At the HSE06 with spin–orbit coupling level, the In₀.₅Al₀.₅As₀.₉₃₇₅Sb₀.₀₆₂₅–indium arsenide heterointerface, pseudomorphic on AlP₀.₁₈₇₅Sb₀.₈₁₂₅(001) shows an Ec(InAs) - Ec(In₀.₅Al₀.₅As₀.₉₃₇₅Sb₀.₀₆₂₅) of -0.603 eV, an Ev(In₀.₅Al₀.₅As₀.₉₃₇₅Sb₀.₀₆₂₅) - Ev(InAs) of -0.123 eV, a theoretical band gap Eg of In₀.₅Al₀.₅As₀.₉₃₇₅Sb₀.₀₆₂₅ of 1.035 eV and a theoretical band gap Eg of InAs of 0.308 eV.